First-principles data

Q: What does rev-vdW-DF2 give for SbTe4 [R-3m, rhombohedral]?
A: The total magnetic moment per formula unit is 0.00 μB.